First-principles data

NaLi3Cl3Br (No. 221)
functional: MACE-MPA-0+D3(BJ) (machine-learned potential)
energy of mixing ΔE_mix (reference states: Li4Cl3Br and Na4Cl3Br, both in space group Pm-3m): 15.72 meV per atom
VRH Poisson's ratio: 0.240
longitudinal wave velocity of the polycrystalline aggregate: 5.128 km s⁻¹
polycrystalline transverse sound velocity: 2.999 km s⁻¹
θ_D from elastic constants: 374.1 K